First-principles data

derived from diffusion Monte Carlo on cohesion (with LDA's fixed nodes) and from the RPA on formation and cohesion (on r2SCAN's orbitals) predicts that Sr2O2F2 (C2/m) has a RPA underestimation of the cohesive energy of 0.20 eV/atom.
derived from diffusion Monte Carlo on cohesion (with LDA's fixed nodes) and from the RPA on formation and cohesion (on r2SCAN's orbitals) gives MgO (magnesium oxide) (Fm-3m) a RPA underestimation of the cohesive energy of 0.15 eV/atom.
derived from diffusion Monte Carlo on cohesion (with LDA's fixed nodes) and from the RPA on formation and cohesion (on r2SCAN's orbitals) predicts that B6As (R-3m) has a RPA underestimation of the cohesive energy of 0.39 eV/atom.
derived from diffusion Monte Carlo on cohesion (with LDA's fixed nodes) and from the RPA on formation and cohesion (on r2SCAN's orbitals) predicts that LiSiB (P63mc) has a RPA underestimation of the cohesive energy of 0.21 eV/atom.